1. ferroelectric orthorhombic HfO2, H_{i}-Sc_{Hf} pair: r2SCAN binding energy of the complex (Sc_{Hf}^0 + H_{i}^1+ → (Sc_{Hf}–H_{i})^1+, > 0 is attractive) 0.27 eV, binding energy of the complex (Sc_{Hf}^1- + H_{i}^1+ → (Sc_{Hf}–H_{i})^0, > 0 is attractive) 0.43 eV, binding energy of the complex (Sc_{Hf}^1- + H_{i}^1- → (Sc_{Hf}–H_{i})^2-, > 0 is attractive) -0.01 eV
2. AlN, Mg_{Al}-Ga_{Al} pair: r2SCAN binding energy of the complex (Ga_{Al}^0 + Mg_{Al}^0 → (Ga_{Al}–Mg_{Al})^0, > 0 is attractive) 0.02 eV, binding energy of the complex (Ga_{Al}^0 + Mg_{Al}^1- → (Ga_{Al}–Mg_{Al})^1-, > 0 is attractive) -0.02 eV